{"compound": "Ag3SO4F", "space_group": "P-43m", "method": "HISS", "unit cell volume (9 atoms) [Å³]": 126.7}
{"compound": "SrLaZn2Si2", "space_group": "C2/m", "method": "PET-OMat-S (machine-learned potential)", "conventional cell volume [Å³]": 1119, "number of atoms in the cell": 48, "volume per atom [Å³]": 23.31}
{"compound": "CaTa2O6", "space_group": "C2/m", "method": "PET-OMAD-S (machine-learned potential)", "conventional cell volume (Z = 2) [Å³]": 246.0}
{"compound": "In3GaSbAs3", "space_group": "Pmm2", "method": "TPSS", "volume of the conventional unit cell [Å³]": 234.7, "number of formula units Z": 1}